{"compound": "Sr2Pd2Bi", "space_group": "C2/c", "method": "r²SCAN+rVV10", "palladium 4d occupation number per atom": 9.6, "DOS-weighted average of E − E_F over occupied Pd 4d states [eV]": -2.63, "bismuth 6s occupation number per atom": 1.8, "DOS-weighted average of E − E_F over occupied Bi 6s states [eV]": -11.16, "bismuth 6p occupation number per atom": 4.2, "DOS-weighted average of E − E_F over occupied Bi 6p states [eV]": -2.67}
{"compound": "V2Rh", "space_group": "C2/m", "method": "r²SCAN", "vanadium 3d occupation number per atom": 3.9, "DOS-weighted average of E − E_F over occupied V 3d states [eV]": -1.99, "rhodium 4d occupation number per atom": 8.2, "DOS-weighted average of E − E_F over occupied Rh 4d states [eV]": -3.62}
{"compound": "Y5Pd4Ag", "space_group": "P4/mmm", "method": "r²SCAN", "yttrium 4d occupation number per atom": 2.0, "DOS-weighted average of E − E_F over occupied Y 4d states [eV]": -2.32, "palladium 4d occupation number per atom": 9.3, "DOS-weighted average of E − E_F over occupied Pd 4d states [eV]": -3.42, "silver 4d occupation number per atom": 9.7, "DOS-weighted average of E − E_F over occupied Ag 4d states [eV]": -5.38}
{"compound": "La3Ge4", "space_group": "Cmcm", "method": "r²SCAN", "lanthanum 5d occupation number per atom": 2.1, "DOS-weighted average of E − E_F over occupied La 5d states [eV]": -2.04, "lanthanum 4f occupation number per atom": 0.1, "DOS-weighted average of E − E_F over occupied La 4f states [eV]": -1.44, "germanium 4s occupation number per atom": 1.4, "DOS-weighted average of E − E_F over occupied Ge 4s states [eV]": -7.94}
{"compound": "CuCrP2S6", "space_group": "P2_1/c", "method": "r²SCAN+rVV10", "copper 3d occupation number per atom": 9.7, "centre of gravity of the occupied Cu 3d states with respect to the top of the valence band [eV]": -1.33, "chromium 3d occupation number per atom": 4.7, "centre of gravity of the occupied Cr 3d states with respect to the top of the valence band [eV]": -2.12, "phosphorus 3p occupation number per atom": 2.9, "sulfur 3p occupation number per atom": 4.5}
{"compound": "TlGaOSe", "space_group": "Pca2_1", "method": "r²SCAN+rVV10", "thallium 6s occupation number per atom": 1.8, "centre of gravity of the occupied Tl 6s states with respect to the top of the valence band [eV]": -4.63, "thallium 6p occupation number per atom": 1.0, "centre of gravity of the occupied Tl 6p states with respect to the top of the valence band [eV]": -2.71, "gallium 4s occupation number per atom": 0.7, "centre of gravity of the occupied Ga 4s states with respect to the top of the valence band [eV]": -7.58}
{"compound": "RbKRhF6", "space_group": "P3m1", "method": "r²SCAN", "rubidium 4p occupation number per atom": 6.0, "centre of gravity of the occupied Rb 4p states with respect to the top of the valence band [eV]": -8.35, "potassium 3p occupation number per atom": 6.0, "centre of gravity of the occupied K 3p states with respect to the top of the valence band [eV]": -11.45, "rhodium 4d occupation number per atom": 6.6, "centre of gravity of the occupied Rh 4d states with respect to the top of the valence band [eV]": -3.34}
{"compound": "Rb3Bi2Cl9", "space_group": "P321", "method": "r²SCAN+rVV10", "rubidium 4p occupation number per atom": 6.0, "centre of gravity of the occupied Rb 4p states with respect to the top of the valence band [eV]": -9.68, "bismuth 6s occupation number per atom": 2.0, "centre of gravity of the occupied Bi 6s states with respect to the top of the valence band [eV]": -9.10, "bismuth 6p occupation number per atom": 1.9, "chlorine 3p occupation number per atom": 5.5}
{"compound": "RbCdI3·H2O", "space_group": "Cc", "method": "r²SCAN+rVV10", "hydrogen 1s occupation number per atom": 0.4, "centre of gravity of the occupied H 1s states with respect to the top of the valence band [eV]": -7.39, "iodine 5p occupation number per atom": 5.6, "centre of gravity of the occupied I 5p states with respect to the top of the valence band [eV]": -1.04}
{"compound": "KSi2O4(OH)", "space_group": "C2/m", "method": "r²SCAN", "potassium 3p occupation number per atom": 6.0, "centre of gravity of the occupied K 3p states with respect to the top of the valence band [eV]": -10.76, "hydrogen 1s occupation number per atom": 0.4, "centre of gravity of the occupied H 1s states with respect to the top of the valence band [eV]": -6.06, "silicon 3p occupation number per atom": 0.9, "centre of gravity of the occupied Si 3p states with respect to the top of the valence band [eV]": -4.66}
{"compound": "TiNbGa", "space_group": "P6_3/mmc", "method": "r²SCAN", "gallium 4p occupation number per atom": 2.5, "DOS-weighted average of E − E_F over occupied Ga 4p states [eV]": -2.56}
{"compound": "C8H10Cl2O2Ru", "space_group": "P-1", "method": "r²SCAN+rVV10", "oxygen 2p occupation number per atom": 4.5, "centre of gravity of the occupied O 2p states with respect to the top of the valence band [eV]": -4.65, "chlorine 3p occupation number per atom": 5.5, "centre of gravity of the occupied Cl 3p states with respect to the top of the valence band [eV]": -2.65}
{"compound": "C6H20FeN14O8", "space_group": "P-1", "method": "r²SCAN+rVV10", "iron 3d occupation number per atom": 6.1, "centre of gravity of the occupied Fe 3d states with respect to the top of the valence band [eV]": -3.09, "carbon 2p occupation number per atom": 1.9, "centre of gravity of the occupied C 2p states with respect to the top of the valence band [eV]": -7.24, "oxygen 2p occupation number per atom": 5.0, "centre of gravity of the occupied O 2p states with respect to the top of the valence band [eV]": -6.52}
{"compound": "Ba3CeCrS6", "space_group": "R-3c", "method": "r²SCAN+rVV10", "barium 5p occupation number per atom": 6.0, "centre of gravity of the occupied Ba 5p states with respect to the top of the valence band [eV]": -13.61, "cerium 5d occupation number per atom": 1.9, "cerium 4f occupation number per atom": 1.2, "centre of gravity of the occupied Ce 4f states with respect to the top of the valence band [eV]": -0.37, "chromium 3d occupation number per atom": 4.7}
{"compound": "RbCrSnO4", "space_group": "Pm", "method": "r²SCAN+U", "rubidium 4p occupation number per atom": 6.0, "centre of gravity of the occupied Rb 4p states with respect to the top of the valence band [eV]": -10.04, "chromium 3d occupation number per atom": 4.1, "centre of gravity of the occupied Cr 3d states with respect to the top of the valence band [eV]": -1.76, "tin 5s occupation number per atom": 0.7, "centre of gravity of the occupied Sn 5s states with respect to the top of the valence band [eV]": -6.50}
{"compound": "NiRh4Pt4", "space_group": "I4/mmm", "method": "r²SCAN", "nickel 3d occupation number per atom": 8.7, "DOS-weighted average of E − E_F over occupied Ni 3d states [eV]": -2.22, "rhodium 4d occupation number per atom": 8.2, "DOS-weighted average of E − E_F over occupied Rh 4d states [eV]": -2.92, "platinum 5d occupation number per atom": 8.9, "DOS-weighted average of E − E_F over occupied Pt 5d states [eV]": -3.71}
{"compound": "PdRh2Se4", "space_group": "C2/m", "method": "r²SCAN", "palladium 4d occupation number per atom": 9.0, "DOS-weighted average of E − E_F over occupied Pd 4d states [eV]": -3.12, "rhodium 4d occupation number per atom": 8.0, "DOS-weighted average of E − E_F over occupied Rh 4d states [eV]": -2.75, "selenium 4p occupation number per atom": 4.3, "DOS-weighted average of E − E_F over occupied Se 4p states [eV]": -3.99}
{"compound": "C13H8Br2INO", "space_group": "P-1", "method": "r²SCAN+rVV10", "carbon 2p occupation number per atom": 2.7, "centre of gravity of the occupied C 2p states with respect to the top of the valence band [eV]": -5.23, "hydrogen 1s occupation number per atom": 0.7, "centre of gravity of the occupied H 1s states with respect to the top of the valence band [eV]": -6.42, "oxygen 2p occupation number per atom": 4.6, "centre of gravity of the occupied O 2p states with respect to the top of the valence band [eV]": -5.12}
{"compound": "Ba5Ag2AuO", "space_group": "Cmc2_1", "method": "r²SCAN", "barium 5p occupation number per atom": 5.9, "DOS-weighted average of E − E_F over occupied Ba 5p states [eV]": -14.34, "silver 4d occupation number per atom": 9.9, "DOS-weighted average of E − E_F over occupied Ag 4d states [eV]": -4.87, "gold 5d occupation number per atom": 9.8, "DOS-weighted average of E − E_F over occupied Au 5d states [eV]": -4.88}
{"compound": "V5(PO4)2(P2O7)2", "space_group": "P2_1/c", "method": "r²SCAN+U", "vanadium 3d occupation number per atom": 3.1, "DOS-weighted average of E − E_F over occupied V 3d states [eV]": -2.88, "phosphorus 3p occupation number per atom": 1.0, "DOS-weighted average of E − E_F over occupied P 3p states [eV]": -7.85, "oxygen 2p occupation number per atom": 4.9, "DOS-weighted average of E − E_F over occupied O 2p states [eV]": -5.64}
{"compound": "Ni8In2Bi", "space_group": "P4/mmm", "method": "r²SCAN", "nickel 3d occupation number per atom": 8.9, "DOS-weighted average of E − E_F over occupied Ni 3d states [eV]": -1.69, "indium 5s occupation number per atom": 1.3, "DOS-weighted average of E − E_F over occupied In 5s states [eV]": -6.83, "indium 5p occupation number per atom": 2.5, "DOS-weighted average of E − E_F over occupied In 5p states [eV]": -4.02}
{"compound": "La3Pd2Sn7", "space_group": "Cmmm", "method": "r²SCAN", "lanthanum 5d occupation number per atom": 2.2, "DOS-weighted average of E − E_F over occupied La 5d states [eV]": -2.33, "lanthanum 4f occupation number per atom": 0.2, "DOS-weighted average of E − E_F over occupied La 4f states [eV]": -1.34, "palladium 4d occupation number per atom": 9.3, "DOS-weighted average of E − E_F over occupied Pd 4d states [eV]": -3.76}
{"compound": "PdAu8In2", "space_group": "C2/m", "method": "r²SCAN", "indium 5p occupation number per atom": 2.3, "DOS-weighted average of E − E_F over occupied In 5p states [eV]": -4.40}
{"compound": "Ba3Sr2Mg2Au4", "space_group": "P-3m1", "method": "r²SCAN+rVV10", "barium 5p occupation number per atom": 6.0, "DOS-weighted average of E − E_F over occupied Ba 5p states [eV]": -14.15, "gold 5d occupation number per atom": 9.9, "DOS-weighted average of E − E_F over occupied Au 5d states [eV]": -4.82}